At the r²SCAN level, ScSi on AlAs(001) shows a γ_int of 0.41 J m-2.
According to r²SCAN, BaCaZn2Ge2 (space group P-3m1, trigonal) has a main component V_zz of the EFG tensor at Ba of -5.94 ×10²¹ V/m², an EFG asymmetry parameter η at the Ba site of 0.00, a magnitude of the Ba quadrupole coupling constant of 33.9 MHz, a highest Ba NQR frequency of 16.9 MHz, a main component V_zz of the EFG tensor at Ca of 0.08 ×10²¹ V/m² and an EFG asymmetry parameter η at the Ca site of 0.00.
At the r2SCAN+DMFT at 600 K with a fixed double counting level, MnPd2Pt2 (space group C2/m, monoclinic) (double counting: fixed, bands: r2scan, kelvin: 600) shows a magnetic-ion share of the DMFT DOS at the gap edge where that share is smaller (0 if gapless or if a wide band sets the gap) of 0.00 % and an average long-lived magnetic moment of the Mn atoms from DMFT of 4.01 Bohr magnetons.
According to r2SCAN+U, Sr2MnNbO6 (space group I4/m, tetragonal) has a 16 component of the elastic stiffness tensor in Voigt notation of 7.8 GPa.